Computed values

Ba2SrCaS4 (P-1); r²SCAN; electron band mass 0.45 m₀
Sr6SiGeO2 (P4/mmm); SevenNet-l3i5 (machine-learned potential); V/N 26.2 Å³/atom
fluorite AmO₂, +0.75% biaxial strain in the (001) plane; r²SCAN; maximum local spin moment 5.355 Bohr magnetons; strain energy 1.577 meV per atom; average in-plane stress (σ_xx + σ_yy)/2 (tensile > 0) 2.907 GPa
orthorhombic Mg₃Pd₃Sn (Cmmm); r²SCAN; imaginary part of the dielectric constant due to interband transitions at 3 eV 7.9; imaginary part of the dielectric constant due to interband transitions at 5 eV 5.2